Simulation summary

* Mg2CoRuP2 (Ibam): r²SCAN volume 15 Å³/atom
* monoclinic Cl6CrRbSb (C2, No. 5): r²SCAN+U+rVV10 mean electron mass 12.00 m_e
* tetragonal RbCa2Ta3O10 (rubidium calcium tantalum oxide) (P4/mmm, No. 123): r²SCAN energy above hull 38 meV/atom, cohesive energy 6.72 eV/atom, density 6.27 g/cm³, formation energy with spin-orbit coupling -3.139 eV/atom
* monoclinic Pt5Ni3Si8 (platinum nickel silicide) (Pm, No. 6), Co at the Ni position (site 1 of 3), 1 in 6: vdW-DF-C09 density of states within about 0.4 eV of the Fermi level 0.264 states/eV per atom
* β-NaS (P63/mmc), +3% biaxial strain in the (0001) plane: PET-OMat-S (machine-learned potential) energy relative to the unstrained cell 8.396 meV/atom, mean in-plane stress, positive in tension 1.888 GPa
* CsBiFeCl6 (C2): r²SCAN+U+rVV10 effective density of valence states at 300 K 1.9e+20 per cm³, distance to the next valence band of its spin 0.86 eV, distance to the valence top of the other spin 0.85 eV
* monoclinic Ag2AlCr2S6 (silver aluminum chromium sulfide) (C2/m, No. 12): r²SCAN mean phonon frequency (Ag) 81 cm-1, mean phonon frequency (Al) 287 cm-1, mean phonon frequency (Cr) 222 cm-1, mean phonon frequency (S) 270 cm-1
* hexagonal Rb2Te2 (rubidium telluride) (P-62m, No. 189): r²SCAN+rVV10 shifted to the HSE06 gap refractive index at 589 nm (across c) 1.91, refractive index at 589 nm (along c) 2.83
* tetragonal La4ZrN5 (lanthanum zirconium nitride) (I4, No. 79): r²SCAN elastic constant (C11) 240 GPa, elastic constant (C12) 90.6 GPa, elastic constant (C13) 81.8 GPa, elastic constant (C33) 171 GPa, elastic constant (C44) 69.3 GPa, elastic constant (C66) 82.4 GPa
* orthorhombic BaBrTe (Immm, No. 71): r²SCAN energy of formation -2.0 eV/atom
* ZrTaSi (I4/mmm): optB88-vdW (remark: without LO-TO splitting) top optical phonon 340 cm-1
* rock-salt LaBi (100) with a bcc K (100) overlayer: r²SCAN+rVV10 work of separation 0.43 J/m², shortest distance across 3.48 Å, contact potential -1.60 eV
* hexagonal Be (P6_3/mmc, No. 194): BLYP lattice constant a 2.268 Å, lattice constant c 3.558 Å; vs expt.: a = 2.286, c = 3.584 Å (hcp)
* trigonal SrRu2O6 (strontium ruthenium oxide) (P-31m, No. 162): HSE electronic permittivity 6.36, refractive index 2.52, birefringence 0.974, reflectance below the gap 0.187, electronic polarisability 18.9 Å³ per formula unit
* hexagonal C2GaMo4Si (P-6m2, No. 187): r²SCAN electrons per atom (filled shells, Si 3p) 2.7, band centre from the Fermi level (filled shells, Si 3p) -4.15 eV, electrons per atom (filled shells, C 2p) 3.1, band centre from the Fermi level (filled shells, C 2p) -5.79 eV
* triclinic LaO14P5 (P1, No. 1): r²SCAN shifted to the HSE06 gap onset of direct absorption at 1 per μm 7.55 eV, calculated onset above band gap 0.07 eV, onset of direct absorption at 10 per μm 8.97 eV, direct absorption at 589 nm 0.00 per μm, efficiency of an ideal solar cell 0.5 μm thick by direct absorption 0.0 %
* YSc3Mg2 (P4/mmm): r²SCAN plasma frequency 2.25 eV, rms Fermi velocity 2.18 ×10⁵ m/s, resistivity times mean free path 23.5 ×10⁻¹⁶ Ω m², lowest plasma frequency 1.94 eV, highest plasma frequency 2.39 eV, resistivity times mean free path along best axis 21.8 ×10⁻¹⁶ Ω m²
* triclinic C17H12Cl4N2O4 (P-1, No. 2): r²SCAN+rVV10 electrons per atom (filled shells, N 2p) 3.4, band centre from the valence band top (filled shells, N 2p) -6.89 eV, electrons per atom (filled shells, Cl 3p) 5.1, band centre from the valence band top (filled shells, Cl 3p) -3.11 eV
* monoclinic V4Cr2N3 (vanadium chromium nitride) (C2, No. 5), on the lattice of Nb2V4N3: GGA-PBEsol lowest optical phonon at the zone centre (negative if imaginary) 141.2 cm⁻¹
* CsKSnF4 (I4mm): r²SCAN r2SCAN gap without the coupling 4.09 eV
* cubic LuPd (110) with a cubic VH2 (110) overlayer: r²SCAN+rVV10 work of separation 2.37 J/m², shortest distance across 2.18 Å, contact potential 0.31 eV
* BaFeC (P4/nmm): r²SCAN+rVV10 interband ε2 (0.5 eV) 39, interband ε2 (0.75 eV) 27, interband ε2 (1 eV) 17, interband ε2 (1.25 eV) 13, interband ε2 (1.5 eV) 13, interband ε2 (2 eV) 14
* Y3Pt12Zn (P4/mmm): r²SCAN colour CIELAB (L*) 80, colour CIELAB (a*) -4, colour CIELAB (b*) -8, colour CIELAB (C*) 9
* trigonal LaTiNi2Ge2 (lanthanum titanium nickel germanide) (P-3m1, No. 164): SCAN density of states within about 0.2 eV of the Fermi level 0.597 states/eV per atom
* monoclinic ScGa3N4 (scandium gallium nitride) (Cm, No. 8), Ga antisite on the Sc site: DD-RSH-CAM transition level above valence band (+1/0) 0.30 eV, transition level below conduction band (+1/0) 3.45 eV
* orthorhombic Ca2CuGeSi2 (Fmmm, No. 69): r²SCAN elastic constant (C11) 195 GPa, elastic constant (C12) 20.0 GPa, elastic constant (C13) 44.8 GPa, elastic constant (C22) 106 GPa, elastic constant (C23) 18.5 GPa, elastic constant (C33) 199 GPa
* hexagonal LaSb (lanthanum antimonide) (P6_3/mmc, No. 194): rSCAN (remark: doubtful: it includes the strain energy of another functional's geometry) energy relative to the Pm-3m structure -70.89 meV/atom
* Al5C3N (P63mc): r²SCAN shear modulus 124 GPa, Young's modulus 301 GPa, Poisson ratio 0.22, density 3.02 g/cm³, hydrostatic bulk modulus 176 GPa, universal anisotropy index 0.13; vs expt.: density = 3.039 g/cm³ (X-ray density, X-ray diffraction)
* orthorhombic Co-Pt-Ni-Al compound Co2Pt2NiAl5 (Amm2, No. 38), +2.4% uniaxial strain along [010], other dimensions held: GGA-PBEsol density of states within about 0.2 eV of the Fermi level 0.515 states/eV per atom, spin polarisation near the Fermi level 4.80 %, energy relative to the unstrained cell 6.805 meV/atom, uniaxial stress, positive in tension 6.889 GPa
* MnTi(BO3)2 (R-3): r²SCAN+U mean phonon frequency (Mn) 178 cm-1, mean phonon frequency (Ti) 309 cm-1, mean phonon frequency (B) 884 cm-1, mean phonon frequency (O) 511 cm-1
* orthorhombic LaS2 (201) surface, S-terminated, with S and 2 S beneath, from the bulk band edges: r²SCAN surface electron affinity 3.8 eV
* rhombohedral Ba3Sc4O9 (barium scandium oxide) (R-3m, No. 166), electrons: r²SCAN with spin–orbit coupling highest power factor over relaxation time (300 K) 16 ×10¹⁰ W/(m K² s), highest power factor over relaxation time (600 K) 23 ×10¹⁰ W/(m K² s), highest power factor over relaxation time (900 K) 24 ×10¹⁰ W/(m K² s)